Calculations on AgLaNiZn [R3m] with PBEsol yield a volume of 20 Å³ per atom.
With PBEsol, we obtain for MgO3Zr [R-3] a lowest optical phonon at the zone centre (negative if imaginary) of 172.2 cm⁻¹, a mean lattice thermal conductivity at 300 K of 8.478 W/(m K), a lattice thermal conductivity across the c axis at 300 K of 8.475 W/(m K) and a mean lattice thermal conductivity at 300 K with a single isotope of each element of 8.596 W/(m K).